{"compound": "CuZn2ScO4", "space_group": "P-3m1", "method": "r2SCAN+rVV10", "conventional cell volume [Å³]": 97.12, "number of atoms in the cell": 8}